With HSE, we obtain for La2CuFeO6 (R-3) a unit-cell volume (hexagonal axes, Z = 3) of 351.3 Å³ and a volume per atom of 11.71 Å³.
Calculations on Al5W (P6_322) with GGA-PBEsol yield a unit-cell volume (Z = 2) of 181.8 Å³.
With r2SCAN+U, we obtain for NiTa2O6 (P321) a unit-cell volume (Z = 3) of 295.9 Å³.
Calculations on Al2GaInO6 (R3) with SevenNet-0 (machine-learned potential) yield a unit-cell volume (hexagonal axes) of 299.4 Å³ and a number of atoms in the cell of 30.
Calculations on B2Fe3Ni (Cmcm) with r²SCAN yield a unit-cell volume of 216.2 Å³ and a number of atoms in the cell of 24.
Calculations on Pd5Se (P-1) with MS-B86bl yield a unit-cell volume of 90.76 Å³, a number of formula units Z of 1 and a volume per atom of 15.13 Å³.
Calculations on Au3InSb2 (P6_3/mmc) with r2SCAN+rVV10 yield a unit-cell volume of 274.0 Å³ and a number of atoms in the cell of 12.
Calculations on Ag3Ni (Cmmm) with PET-OMat-S (machine-learned potential) yield a unit-cell volume of 127.8 Å³, a number of atoms in the cell of 8 and a volume per atom of 15.98 Å³.